Simulation summary

formula, space group, case, measured, theory, remark, result
LuB2C2, P4/mbm, -, -, DFT-LDA, doubtful: it includes the strain energy of another functional's geometry, formation enthalpy -0.4 eV/atom
Th(HSO4)2(SO4), P-1, -, -, r2SCAN meta-GGA, -, per-axis rms displacement of Th atoms from equilibrium at 0 K 0.030 angstrom; per-axis rms displacement of H atoms from equilibrium at 0 K 0.143 angstrom; per-axis rms displacement of S atoms from equilibrium at 0 K 0.043 angstrom; per-axis rms displacement of O atoms from equilibrium at 0 K 0.067 angstrom
Li2SiF6, P-31m, -, "Li2SiF6 (hexagonal, P321): density = 2.8 g/cm³", r2SCAN meta-GGA, -, crystal density 3.226 g/cm³; ⟨dNN⟩ 1.770 angstrom; unit cell dimension a 4.678 angstrom; length of lattice vector c 4.236 angstrom; average nearest-neighbor distance at the 6-coordinate Si site 1.703 angstrom
Ba2Pd(OH)6, P2_1/c, -, -, r2SCAN meta-GGA, -, conduction-band effective mass at 16° from the c axis 3.3 mₑ; electron effective mass along b 8.9 mₑ; electron effective mass m* along a direction tilted 16° from the reciprocal axis a* 17 mₑ
Mn2TiV3(PO4)6, P1, -, -, r2SCAN+U, -, elastic constant C44 60.2 GPa; elastic constant C55 55.5 GPa; elastic constant C66 60.9 GPa; elastic constant C14 -6.1 GPa; elastic constant C15 -2.1 GPa; elastic constant C16 0.7 GPa
Ti6Ir7Al16, Fm-3m, "(100) surface, ending in half a plane of Al over 4 Al and Ti and, on the other side, ending in half a plane of Al over Ti4Ir3", -, r2SCAN meta-GGA, -, mean surface energy γ 2.17 J/m^2; average tensile surface stress (τ11 + τ22)/2 2.0 N/m
Mn2PdIn, F-43m, -, -, PBEsol+DMFT, -, theoretical electronic band gap 0.0 eV
Ti3CdC2, R3m, -, -, r2SCAN meta-GGA, -, total magnetic moment per atom 0.0 μB/atom
ScHf2Ir3, P4/mmm, -, -, DFT-LDA, -, V/N 16 A^3/atom
As substituting for Ge at the PdGe(001)/Ge(111) interface, -, incorporated dose: 1.2x10^14 at/cm2, -, r2SCAN meta-GGA, the reference site may not be converged; an idealized interface; this method failed its lab check, interfacial segregation energy (Ge bulk reference) -1.02 eV; interfacial segregation energy relative to bulk PdGe -0.57 eV; energy to move the dopant from the germanium interior to the PdGe interior -0.45 eV
Mg3Te2Se, Cc, -, -, r2SCAN+rVV10, -, frequency of the highest phonon mode 311 cm⁻¹; highest longitudinal-optic mode frequency at the Brillouin zone centre 311 cm⁻¹; average phonon frequency ⟨ω⟩ 171 cm⁻¹; Debye temperature ΘD based on the mean phonon frequency ⟨ω⟩ 327 K; largest phonon DOS gap 83 cm⁻¹; ZPE 31.7 meV per atom
NaSe (sodium diselenide), Immm, -, NaSe (P-62m): formation enthalpy = -46.4 kcal/mol (298 K), BLYP, -, formation enthalpy -1.0 eV/atom
La3SbAs, Pnma, -, -, r2SCAN+rVV10, -, Vzz(Sb) 4.40 ×10²¹ V/m²; EFG asymmetry parameter η at the Sb site 0.49; absolute value of the nuclear quadrupole coupling constant of antimony 57.8 MHz; frequency of the uppermost Sb NQR line 16.6 MHz; Vzz(As) 4.32 ×10²¹ V/m²; EFG asymmetry parameter η at the As site 0.13
Fe60Co27Ta7B6 amorphous alloy (at.%), -, -, -, r2SCAN meta-GGA, a learned potential made the glass, harmonic heat capacity at 100 K 0.209 J/(g K); harmonic heat capacity at 150 K 0.284 J/(g K); harmonic heat capacity at 200 K 0.324 J/(g K); harmonic heat capacity at 250 K 0.346 J/(g K); harmonic heat capacity at 300 K 0.360 J/(g K); harmonic heat capacity at 400 K 0.375 J/(g K)
Fe4O3F5, Cmcm, -, -, r2SCAN+U, -, frequency of the highest phonon mode 744 cm⁻¹; highest longitudinal-optic mode frequency at the Brillouin zone centre 729 cm⁻¹; average phonon frequency ⟨ω⟩ 312 cm⁻¹; Debye temperature ΘD based on the mean phonon frequency ⟨ω⟩ 598 K; largest phonon DOS gap 0 cm⁻¹; ZPE 58.0 meV per atom
P-6m2 TaN(10-10) on P63/mmc MoTe2(0001), -, -, -, r2SCAN+rVV10 with HSE06 band edges, this method failed a lab check: a barrier's change between two metals on one substrate, electron barrier height 0.94 eV; hole barrier height 0.26 eV